Calculations on BiTeCl (P63mc) with DFT-LDA yield a unit-cell volume of 183.3 Å³ and a number of formula units Z of 2. Calculations on LaCuPt2Zn2 (Cccm) with DFT (PBEsol) yield a unit-cell volume of 409.1 Å³ and a number of formula units Z of 4. Calculations on VNbO4 (Cmm2) with DFT (PBEsol) yield a cell volume (12 atoms) of 129.2 Å³. With PET-OMAD-S (machine-learned potential), we obtain for ScGa2Al4P7 (Imm2) a unit cell volume of 589.5 Å³, a number of atoms in the cell of 28 and a volume per atom of 21.05 Å³. With MACE-MPA-0 (machine-learned potential), we obtain for AlIn2GaO6 (R3) a unit cell volume (hexagonal axes) of 335.5 Å³, a number of formula units Z of 3 and a volume per atom of 11.18 Å³. Calculations on BaCaFeH6 (F-43m) with DFT (PBE) yield a cell volume of 426.2 Å³ and a number of formula units Z of 4. With DFT (PBEsol), we obtain for Mo3W3Pt2 (R32) a conventional cell volume (hexagonal axes) of 368.5 Å³ and a number of formula units Z of 3. Calculations on Na2CoSiO4 (Pc) with r²SCAN+U yield a volume of the conventional unit cell (16 atoms) of 201.6 Å³. Calculations on TiO2 (Im-3m) with r²SCAN+U yield a conventional cell volume of 1034 Å³, a number of formula units Z of 12 and a volume per atom of 28.73 Å³. With r²SCAN+rVV10, we obtain for PbB2Br8 (C2/c) a conventional cell volume of 1282 Å³ and a number of formula units Z of 4. With MACE-MPA-0 (machine-learned potential), we obtain for Sr3ZrTiRuO9 (Amm2) a unit cell volume (Z = 2) of 397.2 Å³. Calculations on NaLi5B2N4 (P-1) with HSE06 hybrid DFT yield a cell volume of 245.5 Å³, a number of formula units Z of 2 and a volume per atom of 10.23 Å³. Calculations on Na3LuSb2 (Pn-3m) with r2SCAN meta-GGA yield a unit cell volume (Z = 2) of 362.3 Å³. Calculations on Ca2AlTaO6 (P4/mmm) with DFT (PBEsol) yield a conventional cell volume of 115.4 Å³ and a number of atoms in the cell of 10. With SevenNet-0 (machine-learned potential), we obtain for rubidium-intercalated graphite (RbC8) a unit cell volume of 989.6 Å³ and a number of atoms in the cell of 72. Calculations on LiBaGaF6 (P312) with DFT (PBE) yield a conventional cell volume (Z = 1) of 137.3 Å³. With r²SCAN+rVV10, we obtain for HfZrFe2Cu (Cc) a conventional cell volume (20 atoms) of 301.2 Å³ and a volume per atom of 15.06 Å³. With DFT (PBEsol), we obtain for rock-salt SrS (Fm-3m) a unit cell volume of 213.8 Å³, a number of atoms in the cell of 8 and a volume per atom of 26.72 Å³. Calculations on Li3Co2AgO6 (C2/m) with SevenNet-0 (machine-learned potential) yield a unit cell volume of 233.6 Å³ and a number of atoms in the cell of 24. Calculations on Bi2O2Te (I4/mmm) with r²SCAN+D4 yield a volume of the unit cell (10 atoms) of 201.3 Å³. Calculations on TaMoCO (P3m1) with DFT (PBEsol) yield a cell volume V of 42.82 Å³ and a number of formula units Z of 1. Calculations on Mg2ScAl (P4/mmm) with r2SCAN meta-GGA yield a conventional cell volume of 82.11 Å³ and a number of atoms in the cell of 4. With DFT (PBE), we obtain for rock-salt RbBr (Fm-3m) a volume of the unit cell of 345.7 Å³, a number of formula units Z of 4 and a volume per atom of 43.21 Å³. Calculations on VCu (Pm-3m) with r²SCAN+rVV10 yield a unit cell volume of 25.13 Å³, a number of atoms in the cell of 2 and a volume per atom of 12.57 Å³. With r2SCAN meta-GGA, we obtain for Ba3Pd2Ga9 (Immm) a volume of the conventional unit cell of 640.6 Å³ and a number of atoms in the cell of 28. With PET-OMAD-S (machine-learned potential), we obtain for LuZrRu2 (Fm-3m) a unit-cell volume of 275.3 Å³, a number of formula units Z of 4 and a volume per atom of 17.21 Å³. With r2SCAN meta-GGA, we obtain for NdRhO3 (Cmcm) a unit cell volume (Z = 4) of 238.4 Å³ and a volume per atom of 11.92 Å³. With MS-PBEl, we obtain for CrRh (P4/mmm) a unit-cell volume (2 atoms) of 25.07 Å³. Calculations on Y2Co3In (P6_3/mmc) with r2SCAN meta-GGA yield a cell volume V (Z = 2) of 216.2 Å³ and a volume per atom of 18.02 Å³. Calculations on CoCu5Ni2 (I4/mmm) with EAM (force field) yield a volume of the unit cell of 183.8 Å³, a number of formula units Z of 2 and a volume per atom of 11.49 Å³. Calculations on AgAlSTe (I2_12_12_1) with r2SCAN meta-GGA yield a unit cell volume (16 atoms) of 410.2 Å³. With SevenNet-0 (machine-learned potential), we obtain for TaAg4 (I4/m) a cell volume V of 178.9 Å³, a number of formula units Z of 2 and a volume per atom of 17.89 Å³.